First-principles data

CsPb$_{2}$Br$_{5}$ (space group Cmmm) | r2SCAN+rVV10 | unit cell volume (Z = 2): 612.6 Å³
In2STe2 (space group Imm2) | HSE06 hybrid DFT | unit cell volume (Z = 2): 344.0 Å³
InNiSe$_{2}$ (space group P$\bar{6}$m2) | MACE-MPA-0 (machine-learned potential) | unit cell volume: 86.97 Å³ | number of atoms in the cell: 4 | volume per atom: 21.74 Å³
Ba$_{5}$AuZn$_{4}$ (space group P4/mmm) | DFT (PBEsol) | unit cell volume: 313.1 Å³ | number of atoms in the cell: 10
Sc$_{4}$SnC$_{2}$Se (space group P$\bar{6}$m2) | HSE06 hybrid DFT | unit cell volume: 138.3 Å³ | number of formula units Z: 1
Fe$_{2}$Pd$_{3}$Pt$_{3}$ (space group Pmmm) | r2SCAN meta-GGA | unit cell volume: 116.3 Å³ | number of atoms in the cell: 8
SiIn (space group Fm$\bar{3}$m) | CHGNet 0.3.0 (machine-learned potential) | unit cell volume (8 atoms): 172.6 Å³
Tb2W2Ge2C (space group C2/m) | DFT (PBEsol) | unit cell volume (Z = 2): 248.9 Å³
TaMoW3 (space group I4mm) | DFT-LDA | unit cell volume (10 atoms): 156.9 Å³
ScRh$_{4}$Ga$_{3}$ (space group R$\bar{3}$m) | PET-OMat-S (machine-learned potential) | unit cell volume (hexagonal axes): 349.7 Å³ | number of formula units Z: 3 | volume per atom: 14.57 Å³
nitratine (NaNO$_{3}$) | r2SCAN+rVV10 | unit cell volume (hexagonal axes, Z = 6): 351.6 Å³
hexagonal Na$_{3}$P (space group P6$_{3}$/mmc) | DFT (PBEsol) | unit cell volume (8 atoms): 184.4 Å³